Calculated properties

formula	symmetry	functional	remark	result
damiaoite (In2Pt)	-	r2SCAN meta-GGA	-	magnetic moment 0.00 μB/formula unit
Ca3CrO6Y	R-3c	PBE+U	-	magnetic moment per formula unit 0.00 μB
AuNi5	P4/mmm	r2SCAN meta-GGA	another spin order may be lower	net moment per formula unit 3.58 μB
Mg2NiH4	I-42m	r2SCAN meta-GGA	-	magnetic moment 0.00 μB/formula unit
O5Sb2	C2/c	r2SCAN meta-GGA	-	total magnetic moment 0.00 μB/formula unit
Ge4S3Se	P-1	r²SCAN+D4	-	net moment 0.00 μB per formula unit
Cu2RbTaTe4	Ama2	DFT (PBE)	-	net moment per formula unit 0.00 μB
Al2GeSc	I4/mmm	r²SCAN+rVV10	-	net magnetic moment 0.00 μB per formula unit
Cs3In2Sb2	Immm	r²SCAN+rVV10	-	net moment 0.00 μB per formula unit
CoCuNiW	F-43m	PBEsol+SOC	doubtful; another spin order may be lower	magnetic moment 0.55 μB/formula unit
NdB2N2Br3	Pma2	r²SCAN+rVV10	4f moments left out	total spin moment 0.00 μB/formula unit
Be2H8MnPu	P-31m	r2SCAN meta-GGA	-	net magnetic moment per formula unit 0.00 μB
AgI4Ni	C2	DFT-LDA	-	total magnetic moment 0.00 μB/formula unit
EuIn4Pt	Cmcm	r2SCAN meta-GGA	-	magnetic moment 0.00 μB per formula unit
Heusler Co2SiTi	-	SCAN	-	magnetic moment per formula unit 2.0 μB
S5Te3V4	P3m1	optB88-vdW	another spin order may be lower	net magnetic moment 3.81 μB/formula unit